RhF3 (R-3c, No. 167), native F interstitial by r2SCAN with HSE06 band edges => relaxation energy (hole capture at charge -1) 0.50 eV, emission width at 300 K (hole capture at charge -1) 0.39 eV
RhBa4SbO8 (Cmmm, No. 65), Rh-on-Sb antisite by r2SCAN with HSE06 band edges (remark: further charges may be stable) => relaxation energy (hole capture at charge -1) 0.34 eV
BaZnCO3F2 (P6_3/m, No. 176), N-for-O substitution by r2SCAN with HSE06 band edges (remark: further charges may be stable) => relaxation energy (electron capture at charge 0) 1.40 eV, mean phonon energy (electron capture at charge 0) 87 meV, lower bound on the Huang Rhys factor (electron capture at charge 0) 16.1, classical barrier to nonradiative capture (electron capture at charge 0) 1.53 eV, emission peak if radiative (electron capture at charge 0) 2.92 eV, emission width at 300 K (electron capture at charge 0) 0.85 eV
MgCu2O4 (I4_1/a, No. 88), Cu-on-Mg antisite by r2SCAN with HSE06 band edges => relaxation energy (hole capture at charge 0) 0.16 eV, mean phonon energy (hole capture at charge 0) 43 meV, lower bound on the Huang Rhys factor (hole capture at charge 0) 3.8, emission width at 300 K (hole capture at charge 0) 0.24 eV